| Crystal | Space group | System | Theory | Remark | Formation energy per atom [eV/atom] | observed |
|---|---|---|---|---|---|---|
| S2 V1 | I-42d | - | DFT-LDA | doubtful: it includes the strain energy of another functional's geometry | -0.61 | - |
| Cu1 Lu1 Sn1 | P6_3mc | - | DFT (r2SCAN) | - | -0.60 | - |
| N6 Nb5 Ti1 | P-3m1 | - | r2SCAN+SOC | doubtful: it includes the strain energy of another functional's geometry | -1.25 | - |
| ZnFeVO4 | Imma | - | r2SCAN+U | - | -2.02 | - |
| pyrochlore Lu2Ti2O7 | - | - | r2SCANh | - | -3.64 | - |
| SrAg4As2 | R-3m | - | DFT (r2SCAN) | - | -0.38 | - |
| Nb1 P1 Pt1 | P-6m2 | - | DFT (PBE) | - | -0.57 | - |
| Cs1 O2 Sc1 | Pna2_1 | - | DFT (r2SCAN) | - | -2.92 | - |
| Cu2 Mg1 S4 Si1 | I-4 | - | DFT (r2SCAN) | - | -0.84 | - |
| KPtF5 | C2/m | no spin | DFT (r2SCAN) | - | -2.02 | - |
| Ni1 Rb2 S2 | Immm | - | r2SCAN+rVV10 | - | -1.01 | - |
| H3 I1 Sr2 | P-3m1 | - | DFT (r2SCAN) | - | -1.01 | - |
| Fe1 P2 W6 | P-4m2 | without spin polarization | DFT (r2SCAN) | - | -0.11 | - |
| Mn1 O4 Ti2 | P4_1 | - | r2SCAN+U+rVV10 | - | -2.86 | - |
| Co1 Mo1 Si4 | P4/mmm | - | DFT (PBE) | - | -0.30 | - |
| Hg2 O12 S3 Zn2 | C2/c | - | r2SCAN+rVV10 | - | -1.37 | - |
| Pd8B | P-3m1 | - | DFT (r2SCAN) | - | -0.12 | - |
| BaMnBiSb | Imm2 | - | DFT (r2SCAN) | - | -0.78 | - |
| Li1 Mg1 Nb3 O9 | Cc | - | DFT (r2SCAN) | - | -2.87 | - |
| I4 K1 Rb3 | Pm-3m | - | r2SCAN+rVV10 | - | -1.70 | - |
| As2 La1 | P1 | - | r2SCAN+rVV10 | - | -1.25 | - |
| Mo1 N1 Ti1 | P3m1 | - | DFT (r2SCAN) | - | -0.94 | - |
| La2 Rh1 Ru3 | R-3m | - | DFT (PBEsol) | - | -0.23 | - |
| BaPb | Cmcm | - | r2SCAN+rVV10 | - | -0.79 | formation enthalpy = -150 kJ/mol, or -0.7773 eV/atom |
| Ca1 Hg2 | P6/mmm | - | DFT (r2SCAN) | - | -0.53 | Ca1 Hg2 (phase not stated): formation enthalpy = -169 kJ/mol (298 K, Knudsen effusion mass spectrometry) |
| Ge1 Ta1 V1 | P3m1 | - | DFT-LDA | - | 0.08 | - |
| Pd3 Rb2 Se4 | Fmmm | - | HSEsol | - | -0.89 | - |
| Mg1 N3 Zr2 | I4/mmm | - | DFT (r2SCAN) | - | -1.72 | - |
| Al5 Nb1 Ti2 | P4/mmm | - | DFT (PBE) | doubtful: it includes the strain energy of another functional's geometry | -0.39 | - |
| BaNiC2 | P4/mmm | - | r2SCAN+rVV10 | - | -0.10 | - |
| Cs1 O1 Po2 Ti2 | P4/mmm | - | DFT (r2SCAN) | - | -1.49 | - |
| Li2BaPt2 | I4/mmm | - | DFT (r2SCAN) | - | -0.63 | - |